| Formula | Space group | Theory | Remark | Result |
|---|---|---|---|---|
| Sc4AsP2Se | P4/mmm | GGA-PBEsol | - | cell volume (Z = 1) 150.7 Å³; volume per atom 18.84 Å³ |
| LaLuO3 | C2/m | HSE | - | cell volume (20 atoms) 294.4 Å³ |
| Ca2Ta2O7 | Cmc21 | r²SCAN | - | cell volume 576.4 Å³; number of atoms in the cell 44 |
| Na3BiS3 | R3c | GGA-PBE | - | cell volume (hexagonal axes, 42 atoms) 986.6 Å³ |
| AuCu3 | Pmmm | GGA-PBEsol | - | cell volume 51.38 Å³; number of atoms in the cell 4 |
| 6H-SiC | P63mc | PET-OMAD-S (machine-learned potential) | - | cell volume 124.2 Å³; number of atoms in the cell 12 |
| Zn2SnPbAs2Sb2 | Ama2 | GGA-PBEsol | - | cell volume (32 atoms) 914.0 Å³ |
| VB | Fm-3m | r²SCAN | - | cell volume 77.78 Å³; number of formula units Z 4 |
| Hg4S2SeTe | Amm2 | r²SCAN+SOC | - | cell volume 461.6 Å³; number of atoms in the cell 16 |
| Y2Ti2SiGe | Imma | GGA-PBEsol | - | cell volume 483.6 Å³; number of formula units Z 4; volume per atom 20.15 Å³ |
| MnNi3S4 | P-43m | PET-OMat-S (machine-learned potential) | - | cell volume (Z = 1) 137.6 Å³; volume per atom 17.20 Å³ |
| CdCrBO4 | Ccc2 | PBE+U | - | cell volume (Z = 8) 759.9 Å³ |
| GeSi2 | C2/m | GGA-PBEsol | - | cell volume 500.8 Å³; number of atoms in the cell 24; volume per atom 20.87 Å³ |
| Sc6AlGaN8 | C2 | GGA-PBEsol | - | cell volume (32 atoms) 341.3 Å³; volume per atom 10.67 Å³ |
| GeSi2O6 | C222 | r²SCAN | - | cell volume (Z = 2) 260.7 Å³ |
| VNi5Cd2C2 | P4/mbm | GGA-PBE | - | cell volume (20 atoms) 236.0 Å³ |
| AuAlS2 | I-42d | r²SCAN | - | cell volume 332.2 Å³; number of formula units Z 4 |
| Rh2CdPb3 | Fmm2 | GGA-PBE | - | cell volume 527.9 Å³; number of atoms in the cell 24; volume per atom 22.00 Å³ |
| Al2Ga3P4As | R3m | GFN1-xTB (tight binding) | - | cell volume (hexagonal axes, 30 atoms) 664.2 Å³ |
| In4SbTe3 | I4/mmm | GGA-PBEsol | - | cell volume 458.3 Å³; number of atoms in the cell 16 |
| Ti2Ni3Bi3 | P-1 | r²SCAN+rVV10 | - | cell volume (32 atoms) 633.9 Å³; volume per atom 19.81 Å³ |
| Ca2Pt4CuGe3 | P-4m2 | r²SCAN | - | cell volume 182.6 Å³; number of atoms in the cell 10; volume per atom 18.26 Å³ |
| RbAg3Br6 | Cmmm | r²SCAN | - | cell volume (Z = 2) 614.5 Å³; volume per atom 30.73 Å³ |
| TlLaTeO6 | P312 | r²SCAN | - | cell volume (Z = 1) 134.2 Å³ |
| Pb2PtO6 | Pnnm | r²SCAN | - | cell volume 249.7 Å³; number of formula units Z 2; volume per atom 13.87 Å³ |
| FeCo3Pd | P21/m | MACE-MPA-0 (machine-learned potential) | - | cell volume (10 atoms) 122.6 Å³ |
| CoSnF6 | R-3 | GGA-PBEsol | - | cell volume (hexagonal axes) 326.3 Å³; number of atoms in the cell 24; volume per atom 13.60 Å³ |
| Cs2HfI6 | Fm-3m | DFT-LDA | - | cell volume (Z = 4) 1425 Å³; volume per atom 39.57 Å³ |
| CaPdAl2Ge | Fmm2 | PET-MAD-S 1.6 (machine-learned potential) | - | cell volume 382.0 Å³; number of atoms in the cell 20 |
| LaAsS | Pnma | r²SCAN+D4 | - | cell volume (Z = 4) 285.0 Å³; volume per atom 23.75 Å³ |
| MoZrCrN3 | P3m1 | r²SCAN | not the ground state | cell volume 62.55 Å³; number of formula units Z 1 |
| InAl2P3 | P3m1 | r²SCAN | - | cell volume (Z = 1) 132.7 Å³ |